We ran PBEsol+D3(BJ) on fluorite-type germania (remark: doubtful: it includes the strain energy of another functional's geometry) and found that its energy relative to the Pa-3 structure is 398.0 meV/atom.